Calculated properties

- CoPd7 [Fm-3m]: PBEsol+SOC D(E) averaged from about 0.2 eV below to about 0.2 eV above EF 1.670 states/eV per atom, largest local spin magnetic moment μ_spin 2.139 μ_B, maximum absolute local orbital moment 0.142 μ_B